First-principles data

At the r2SCAN+rVV10 with HSE06 band edges level, TiAl(101) in contact with TiO2-terminated cubic perovskite-structured SrTiO3(001) shows an electron barrier of 0.05 eV.
According to r²SCAN, Gd2O3 (gadolinium oxide) (space group R-3c, rhombohedral) has a distance to the next valence band of its spin of 0.00 eV.
According to r²SCAN, Ta2S3 (space group P21/m) has an elastic constant (C11) of 153 GPa, an elastic constant (C12) of 57.5 GPa, an elastic constant (C13) of 71.5 GPa, an elastic constant (C22) of 155 GPa, an elastic constant (C23) of 67.0 GPa and an elastic constant (C33) of 174 GPa.
According to v2-sregTM, the Mn-Mo compound MnMo7 (space group P4/mmm, tetragonal) ((100)-plane biaxial strain: +0.8%) has a density of states within about 0.2 eV of the Fermi level of 0.770 states/eV per atom, a spin polarisation near the Fermi level of 29.53 % and a largest spin moment on one atom of 2.371 μB.
According to r2SCAN+rVV10, Fm-3m LaH2(110) on F-43m YPtSb(110) has a shortest distance across of 2.30 Å and an interface dipole of -1.96 eV.
At the r2SCAN with HSE06 band edges level, Sn on Bi's site in Bi2SiO5 (space group Cmc21) (remark: further charges may be stable) shows a zero phonon line (hole capture at charge -1) of 2.21 eV, a relaxation energy (hole capture at charge -1) of 1.16 eV, a mean phonon energy (hole capture at charge -1) of 46 meV, a lower bound on the Huang Rhys factor (hole capture at charge -1) of 25.2, a classical barrier to nonradiative capture (hole capture at charge -1) of 0.24 eV and an emission peak if radiative (hole capture at charge -1) of 1.05 eV.
According to r2SCAN+U shifted to the HSE06 gap, the chromium tin tantalum oxide CrSnTaO6 (space group P-31c, trigonal) has an onset of direct absorption at 1 per μm of 4.24 eV, a calculated onset above band gap of 0.17 eV, an onset of direct absorption at 10 per μm of 4.93 eV, a direct absorption at 589 nm of 0.00 per μm and an efficiency of an ideal solar cell 0.5 μm thick by direct absorption of 0.0 %.
At the SCAN+rVV10 level, MoNbS3Se (space group P3m1, trigonal) (under uniaxial strain of +1.5% in the [11-20] direction, other dimensions fixed) shows a density of states within about 0.2 eV of the Fermi level of 0.484 states/eV per atom, an energy relative to the unstrained cell of 2.255 meV/atom and a uniaxial stress, positive in tension of 2.548 GPa.
At the r2SCAN+rVV10 level, Sn3SbAs2 (space group Fmm2) shows a field gradient Vzz (Sb) of -9.82 ×10²¹ V/m², a field gradient's asymmetry (Sb) of 0.08, a quadrupole coupling size (Sb) of 129 MHz, a highest NQR line (Sb) of 38.6 MHz, a field gradient Vzz (As) of -4.84 ×10²¹ V/m² and a field gradient's asymmetry (As) of 0.41.
At the r²SCAN level, the (100) facet of Sr3AsSb (space group Pmmn, orthorhombic) (film thickness 7.1 Å) shows a surface electron affinity of 3.5 eV.
According to r2SCAN+U, RaNi3V2O8(OH)2 (space group R-3m) has an electron density of states mass of 8.6 m_e, an effective density of conduction states at 300 K of 6.3e+20 per cm³, a distance to the next conduction band of its spin of 0.00 eV, a hole mass of 7.6 m_e, a hole density of states mass of 9.1 m_e and an effective density of valence states at 300 K of 6.9e+20 per cm³.
At the HSE06 level, the Ga self-interstitial in CaGa2O4 (calcium gallate) (space group Pna21, orthorhombic) (remark: further charges may be stable) shows a transition level above valence band (+3/+1) of 3.41 eV, a transition level below conduction band (+3/+1) of 1.46 eV, a transition level above valence band (+1/0) of 4.83 eV and a transition level below conduction band (+1/0) of 0.04 eV.
According to r2SCAN+rVV10, the titanium tin sulfide Ti3Sn5S12 (space group Pm, monoclinic) has a bulk modulus of 35 GPa.
According to r²SCAN, Sn (tin) (space group I4/m, tetragonal) has an absorption of a small sphere in water (400 to 700 nm) of 5.5 μm²/μm³ and an absorption of a small sphere in water (700 to 1350 nm) of 1.1 μm²/μm³.
According to HSE06, Al on Hf's site in Hf3SiO8 (space group I-42m) (site 4d at 0 0.5 0.25) (remark: further charges may be stable) has a transition level above valence band (+1/-1) of 0.67 eV and a transition level below conduction band (+1/-1) of 5.65 eV.
According to r²SCAN, the (100) facet of Ni3SiB (space group C2/m, monoclinic) (spin polarization neglected) has a work function of 4.9 eV.
At the r2SCAN+rVV10 level, C10H18O5 (space group C2) shows an electron mass (along a) of 0.82 m_e and an electron mass (along b) of 1.9 m_e.
According to SevenNet-0 (machine-learned potential), Sc3AlSi2 (space group Immm) has a lowest optical phonon at the zone centre (negative if imaginary) of 104.0 cm⁻¹.
According to r2SCAN+rVV10, the (102) facet of thallium tin bromide TlSn2Br5 (space group P21/c, monoclinic) has a surface energy of 0.2 J/m2.
At the r²SCAN level, the Sc-Nb-Zn compound Sc4NbZn5 (space group P4/mmm, tetragonal) shows a states at the Fermi level per eV per atom of its element (Sc 3d) of 1.07, a states at the Fermi level per eV per atom of its element (Nb 4d) of 1.02 and a states at the Fermi level per eV per atom of its element (Zn 3d) of 0.018.
At the r²SCAN level, Ti4C3Sb (space group P63/mmc, hexagonal) shows a mean Bader basin volume (Ti) of 8.7 Å³, a mean Bader basin volume (C) of 13.2 Å³ and a mean Bader basin volume (Sb) of 24.9 Å³.
According to GGA-PBEsol, Hf4C3N (space group R-3m, rhombohedral) has a bulk modulus of 255 GPa.
At the r2SCAN-L level, MgZrRhZn (space group F-43m) shows a density of states within about 0.2 eV of the Fermi level of 0.705 states/eV per atom and a mean Fermi velocity of 4.122 10⁵ m/s.
At the r²SCAN level, OsK2O2Cl4 (space group I4/mmm, tetragonal) (remark: has imaginary modes) shows an electronic permittivity of 2.89, a refractive index of 1.70, a birefringence of 0.086, a reflectance below the gap of 0.067, an electronic polarisability of 19.7 Å³ per formula unit and a highest polar longitudinal frequency of 911 cm-1. Measurements on it find a refractive index of 1.665 (tetragonal, single crystal, at 589.3 nm, along c).